DFT results

We ran r2SCAN+rVV10 on the Hf-Pt-Ni-Zn compound HfPtNiZn (space group Imm2, #44) and found that its volume of the unit cell (Z = 2) is 119.1 Å³.

We ran r2SCAN meta-GGA on Ti<sub>2</sub>GeSi<sub>3</sub> (space group P2/c, #13) and found that its volume of the unit cell is 173.3 Å³, its number of formula units Z is 2 and its volume per atom is 14.44 Å³.

When CdSc3N (space group Pm-3m) is calculated with r2SCAN meta-GGA, the volume of the unit cell (Z = 1) is 88.39 Å³.

We ran vdW-DF-cx on Mg<sub>4</sub>SeTe<sub>3</sub> (space group R3m, #160) and found that its volume of the unit cell (hexagonal axes) is 782.5 Å³ and its number of formula units Z is 3.

When the Ta-Cu compound TaCu (space group R-3m, #166) is calculated with PET-OMat-S (machine-learned potential), the volume of the unit cell (hexagonal axes) is 93.57 Å³, the number of formula units Z is 3 and the volume per atom is 15.60 Å³.

We ran optB88-vdW on NbZrGe<sub>2</sub>As<sub>2</sub> (space group P4mm, #99) and found that its volume of the unit cell is 112.2 Å³ and its number of atoms in the cell is 6.

When the barium palladium oxide Ba<sub>9</sub>Pd<sub>6</sub>O<sub>2</sub> (space group R3, #146) is calculated with r2SCAN meta-GGA, the volume of the unit cell (hexagonal axes, 51 atoms) is 1547 Å³.

We ran DFT-LDA on the indium aluminum antimonide In<sub>2</sub>AlSb<sub>3</sub> (space group P3m1, #156) and found that its volume of the unit cell is 191.9 Å³ and its number of atoms in the cell is 6.

When the zirconium germanide ZrGe (space group P6<sub>3</sub>/mmc, #194) is calculated with SCAN, the volume of the unit cell (Z = 2) is 84.60 Å³.

When NaClF<sub>4</sub> (space group I4/mcm, #140) is calculated with r2SCAN meta-GGA, the volume of the unit cell (Z = 4) is 317.0 Å³.

We ran r2SCAN+rVV10 on PtVO4 (space group I41md) and found that its volume of the unit cell is 246.7 Å³ and its number of atoms in the cell is 24.

We ran r2SCAN meta-GGA on the Ti-Co compound TiCo<sub>5</sub> (space group Cmmm, #65) and found that its volume of the unit cell is 136.9 Å³ and its number of atoms in the cell is 12.

When SnSi2 (space group P3m1) is calculated with GGA-PBEsol, the volume of the unit cell is 147.2 Å³ and the number of atoms in the cell is 6.

We ran r2SCAN+U+rVV10 on AgFeOBr2 (space group Pca21) and found that its volume of the unit cell (Z = 4) is 451.2 Å³.

When the Sc-Cu-Zn compound ScCu<sub>2</sub>Zn (space group Fm-3m, #225) is calculated with DFT-LDA, the volume of the unit cell is 217.2 Å³, the number of atoms in the cell is 16 and the volume per atom is 13.58 Å³.

When the lithium tantalum sulfide Li<sub>3</sub>TaS<sub>4</sub> (space group I-42m, #121) is calculated with r2SCAN+rVV10, the volume of the unit cell is 333.6 Å³ and the number of atoms in the cell is 16.

When the calcium niobium oxide Ca<sub>6</sub>NbO<sub>8</sub> (space group Fm-3m, #225) is calculated with r2SCAN meta-GGA, the volume of the unit cell is 855.6 Å³, the number of atoms in the cell is 60 and the volume per atom is 14.26 Å³.

We ran r2SCAN meta-GGA on the barium strontium magnesium arsenide BaSr<sub>2</sub>Mg<sub>2</sub>As<sub>4</sub> (space group C2/m, #12) and found that its volume of the unit cell (Z = 2) is 499.2 Å³.

We ran TM on the tungsten molybdenum nitride WMoN<sub>2</sub> (space group P-6m2, #187) and found that its volume of the unit cell is 40.76 Å³ and its number of formula units Z is 1.

When the cesium lanthanum titanium telluride CsLaTi<sub>2</sub>Te<sub>6</sub> (space group P-6m2, #187) is calculated with SevenNet-l3i5 (machine-learned potential), the volume of the unit cell (10 atoms) is 306.9 Å³ and the volume per atom is 30.69 Å³.

We ran r2SCAN meta-GGA on the W-Co-Al compound W<sub>2</sub>Co<sub>3</sub>Al (space group Cmmm, #65) and found that its volume of the unit cell is 148.3 Å³ and its number of atoms in the cell is 12.

When the Zr-Pd-Au-Zn compound Zr<sub>3</sub>PdAu<sub>2</sub>Zn<sub>3</sub> (space group P-62m, #189) is calculated with GGA-PBEsol, the volume of the unit cell (Z = 1) is 155.5 Å³.

When FePSe (space group P2<sub>1</sub>/c, #14) is calculated with r2SCAN meta-GGA, the volume of the unit cell is 173.2 Å³, the number of atoms in the cell is 12 and the volume per atom is 14.44 Å³.

We ran SevenNet-l3i5 (machine-learned potential) on Gd<sub>8</sub>O<sub>8</sub>Se<sub>3</sub>S (space group P-3m1, #164) and found that its volume of the unit cell is 361.5 Å³ and its number of formula units Z is 1.